DFT results

Sr3EuRhO6 (space group R-3c) by r²SCAN => electron effective mass along the c axis 22 m_0
hexagonal B1 Ba3 O7 P1 (space group P63mc) by GW (G₀W₀@r2SCAN) => calculated minimum direct band gap 5.85 eV, quasiparticle residue at the top of the valence band 0.78, spectral weight of the quasiparticle peak at the CBM 0.87, calculated Eg (with SOC) 5.86 eV, calculated SOC-corrected minimum direct gap 5.86 eV
CuHg2AlS4 (space group I-4), electrons by HSE06 + SOC => Seebeck coefficient S at T = 600 K and doping concentration 1e+18 cm⁻³ -356 uV/K, Seebeck coefficient S at T = 600 K and doping concentration 1e+19 cm⁻³ -173 uV/K, Seebeck coefficient S at T = 600 K and doping concentration 1e+20 cm⁻³ -56 uV/K
monoclinic Co2 Mg1 Y2 (space group C2/c) by r²SCAN => C46 0.7 GPa
ThAu2In (space group Fm-3m), (211) surface by r²SCAN => electron work function 3.74 eV
monoclinic Al2Mo3O12 by revPBE => ΔHf -2.20 eV/atom
olivine MgCoSiO4, at 300 kelvin by r2SCAN+U => κL 6.9 W/m-K, phonon thermal conductivity of the isotopically pure crystal 7.0 W/m-K, lattice thermal conductivity κL for 100 nm grains 5.1 W/m-K, lattice thermal diffusivity αL 2.5 mm²/s, constant-volume heat capacity 2.74 MJ/(m³ K), heat-capacity-weighted anharmonic phonon linewidth as a percentage of frequency 1.6
cubic Gd1 Pd3 (space group Pm-3m) by r²SCAN => interband contribution to ε2 at 0.5 eV 3.6, interband contribution to ε2 at 0.75 eV 0.67, interband contribution to ε2 at 1 eV 0.37, interband contribution to ε2 at 1.25 eV 3.3, interband contribution to ε2 at 1.5 eV 14, interband contribution to ε2 at 2 eV 10
cubic Al1 Cu1 Y2 (space group Fm-3m) by GGA-PBEsol => wavenumber of the lowest-lying optical phonon at the Brillouin zone centre (negative if imaginary) 59.86 cm-1
Al0.1875In0.8125As–Cd0.6875Mg0.3125S0.625Te0.375 heterointerface grown on CdSe0.9375Te0.0625(110) by HSE06 + SOC (remark: this method failed a lab check: barrier for electrons) => ΔEc (second layer relative to the first layer) 0.540 eV
Ca11Fe2N10 (space group Cm) by r²SCAN => calculated energy gap of the non-polar reference 0.75 eV
Fr4Sb2S5 (space group Cm) by r2SCAN+rVV10 => average Bader volume per Fr atom 43.4 Å³, average Bader volume per Sb atom 33.6 Å³, average Bader volume per S atom 37.2 Å³
hexagonal Eu1 H1 I1 S1 (space group P63mc) by r2SCAN+rVV10 => occupation n_5d per Eu atom 1.2, occupation n_4f per Eu atom 7.0, occupied Eu 4f band center relative to the valence band maximum -0.11 eV, occupation n_1s per H atom 0.5, occupied H 1s band center relative to the valence band maximum -7.11 eV, occupation n_3p per S atom 4.6
hexagonal Cu1 Se1 Te1 V6 (space group P-6) by r2SCAN+SOC => average DOS within approximately ±0.2 eV of the Fermi level 0.873 states/eV per atom
trigonal I1 O6 Pt1 Tl1 (space group P312) by r²SCAN => occupation n_6s per Tl atom 1.9, occupied Tl 6s band center relative to the valence band maximum -2.35 eV, occupation n_6p per Tl atom 0.4, occupied Tl 6p band center relative to the valence band maximum -3.48 eV, occupation n_5d per Pt atom 7.6, occupied Pt 5d band center relative to the valence band maximum -3.57 eV
tetragonal Mo1 O6 Rb1 Sb1 (space group P41) by r²SCAN => magnetic moment per atom 0.00 μ_B/atom
monoclinic F4 Mn1 Sn1 (space group C2/c) by r2SCAN+U => ΔHf -2.59 eV/atom
LuS (100) (Fm-3m) on a CrB (111) (Cmcm) substrate by r2SCAN+rVV10 => ideal work of separation 2.46 J/m², closest atomic contact across the interface 2.44 angstrom, contact potential across the interface -2.64 eV
NdB3O6 (space group C2/c), Ge on B's site, site 8f at 0.23 0.43 0.08 by r2SCAN with HSE06 band edges (remark: further charges may be stable; 4f levels left out) => ε(+/-) − Ev 3.46 eV, Ec − ε(+/-) 3.92 eV
orthorhombic Al2 O5 Ti1 (space group Cmc21), holes by r2SCAN + SOC => Seebeck coefficient S at T = 600 K and doping concentration 1e+18 cm⁻³ 828 uV/K, Seebeck coefficient S at T = 600 K and doping concentration 1e+19 cm⁻³ 630 uV/K, Seebeck coefficient S at T = 600 K and doping concentration 1e+20 cm⁻³ 432 uV/K, Seebeck coefficient S at T = 600 K and doping concentration 1e+21 cm⁻³ 241 uV/K
trigonal Nb2 S1 Se3 (space group P3m1) by r2SCAN+rVV10 => V/N 21.6 Å³ per atom
monoclinic Ba2 Cl7 Gd1 (space group P21/c) by r2SCAN+rVV10 => B0 36 GPa
hexagonal La2O3 (space group P-3m1), Si on La's site by r²SCAN => ε(+/-) − Ev 3.95 eV
Mn2GaV2Se8 (space group Imm2) by r²SCAN => DOS-weighted average of E − EF over occupied V 3d states -1.85 eV, occupation n_4p per Se atom 4.6, DOS-weighted average of E − EF over occupied Se 4p states -3.11 eV